First-principles data

PuNa5O6 (#12) by HSE06 hybrid DFT => electronic permittivity 3.10, refractive index 1.76, birefringence 0.027, reflectance below the gap 0.076, electronic polarisability 15.0 Å³ per formula unit
GaLaSe2 (#6) by HSE06 hybrid DFT => electronic permittivity 11.3, refractive index 3.36, birefringence 0.413, reflectance below the gap 0.294, electronic polarisability 18.2 Å³ per formula unit